compound; space group; theory; result
InAl₃Sb₄; No. 115; PET-OMAD-S (machine-learned potential); volume of the conventional unit cell (8 atoms) 243.2 Å³
Cu₂Al₂TeSeS₂; No. 1; PET-MAD-S 1.6+D3(BJ) (machine-learned potential); unit cell volume (16 atoms) 333.2 Å³
Fe3Ge; Pm-3m; r2SCAN; "unit cell volume (4 atoms) 49.18 Å³; volume per atom 12.29 Å³"
Y₃HoN₄; No. 221; PET-OMat-S (machine-learned potential); unit cell volume (Z = 1) 117.4 Å³
ZrTaNiSi₃; No. 38; LDA; "unit cell volume 179.5 Å³; number of formula units Z 2"
Cu₂HfSTe₂; No. 12; PBEsol; unit-cell volume (24 atoms) 533.7 Å³
Hf₂CTe; No. 160; PBEsol; unit cell volume (hexagonal axes, 12 atoms) 204.6 Å³
Al2Cu; C2/c; PET-OMAD-S (machine-learned potential); cell volume V (Z = 4) 170.4 Å³
TaFeRuSi; No. 216; r2SCAN; "volume of the conventional unit cell 215.5 Å³; number of formula units Z 4"
LiAuSn₂; No. 164; PBEsol; cell volume (Z = 1) 87.82 Å³
Lu2RuIr; Fm-3m; PBEsol; "volume of the unit cell 287.1 Å³; number of atoms in the cell 16"
ZrIrCuIn; No. 216; rev-vdW-DF2; "unit-cell volume 275.2 Å³; number of atoms in the cell 16"
GaFe₃O₆; No. 146; PBEsol; "volume of the conventional unit cell (hexagonal axes) 291.6 Å³; number of atoms in the cell 30"
Sc₈SnPb₃N₂; No. 38; PET-OMat-S (machine-learned potential); volume of the unit cell (Z = 2) 592.0 Å³
Sc₂CSe; No. 166; CHGNet 0.3.0 (machine-learned potential); unit cell volume (hexagonal axes, Z = 3) 200.5 Å³
LiAgMnI4; I-4; r2SCAN+U+rVV10; cell volume V (14 atoms) 497.4 Å³
LaIr₂Ga₂; No. 129; HSE06; "cell volume V 188.8 Å³; number of formula units Z 2; volume per atom 18.88 Å³"
Ba₂AcN₂Cl; No. 8; r2SCAN+rVV10; conventional cell volume (12 atoms) 299.2 Å³
MoIr₉; No. 187; PBEsol; volume of the unit cell (Z = 1) 141.9 Å³
fcc Li; -; LDA; "unit cell volume 76.72 Å³; number of atoms in the cell 4"
Gd2MoO4N; C2/m; PBE; "unit-cell volume 443.2 Å³; number of atoms in the cell 32; volume per atom 13.85 Å³"
ScZrRuCu; No. 44; PET-OMat-S (machine-learned potential); "unit cell volume 137.7 Å³; number of atoms in the cell 8; volume per atom 17.22 Å³"
Ba3PbHf2O9; P-3m1; r2SCAN; "cell volume 223.9 Å³; number of atoms in the cell 15; volume per atom 14.93 Å³"
W₃Zn; No. 223; HSEsol; "cell volume 118.9 Å³; number of formula units Z 2; volume per atom 14.87 Å³"